Computed values

compound	symmetry	method	remark	result
Zn2SiGePAs3	P1	DFT-PBEsol	-	unit cell volume 168.9 Å³; number of formula units Z 1
MgSrBaSb2	Cmc21	DFT-r2SCAN	-	unit cell volume 720.9 Å³; number of atoms in the cell 20
Al3Sc2BN6	R3	DFT-r2SCAN	-	unit cell volume (hexagonal axes, 36 atoms) 384.1 Å³
MoTa7	R-3m	DFT-r2SCAN	-	unit cell volume (hexagonal axes, 24 atoms) 425.8 Å³
ZnRh2H2	I4/mmm	DFT-r2SCAN	-	unit cell volume (Z = 2) 93.60 Å³
LiSb3O4Cl2	Amm2	DFT-r2SCAN	-	unit cell volume 330.8 Å³; number of formula units Z 2
VTiO3	R3c	DFT-r2SCAN	-	unit cell volume (hexagonal axes, 30 atoms) 306.6 Å³
Ga5AuZr3	P-62m	PET-OMat-S (machine-learned potential)	-	unit cell volume 164.5 Å³; number of formula units Z 1
ordered Si0.5Sn0.5	C2/c	DFT (LDA)	-	unit cell volume 373.3 Å³; number of atoms in the cell 16
Ir3YLa5	Cm	DFT-r2SCAN	-	unit cell volume (Z = 2) 588.1 Å³
RhNiCs2S4	P2/c	DFT-HSE06	-	unit cell volume 355.6 Å³; number of atoms in the cell 16
Ni2HfSi2	I4/mmm	DFT-PBE	-	unit cell volume 136.4 Å³; number of formula units Z 2
BaCaTiSnO6	F-43m	MS2	-	unit cell volume (Z = 4) 514.4 Å³
Co18Fe6K3GeP14	Cmm2	DFT-r2SCAN	-	unit cell volume (Z = 2) 1163 Å³
MoO3	P63/m	r2SCAN+U+rVV10	-	unit cell volume 359.0 Å³; number of atoms in the cell 24; volume per atom 14.96 Å³
Ba3Sb	Pm-3m	DFT-PBE	-	unit cell volume 168.1 Å³; number of atoms in the cell 4
ZnRh2Ti	Fm-3m	DFT-HSE06	-	unit cell volume 219.9 Å³; number of atoms in the cell 16
MnCaSi	P4/nmm	r2SCAN+rVV10	-	unit cell volume 123.0 Å³; number of atoms in the cell 6
ZnBaS2	Pnma	HSEsol	-	unit cell volume (16 atoms) 386.2 Å³; volume per atom 24.14 Å³
LuYLa2O6	P3m1	DFT-PBE	-	unit cell volume (Z = 1) 150.6 Å³
ZrMgO3	R-3c	N12	-	unit cell volume (hexagonal axes, Z = 6) 352.1 Å³
Al3TaCo2	Cmmm	PET-OMat-S (machine-learned potential)	-	unit cell volume 164.8 Å³; number of atoms in the cell 12; volume per atom 13.73 Å³
CoCs2S2F	P-3m1	ωB97X	-	unit cell volume (6 atoms) 134.2 Å³
BiPS	P1	rVV10	doubtful: it relaxed to a cell whose proportions differ from the given one's by over 8%	unit cell volume 157.6 Å³; number of atoms in the cell 6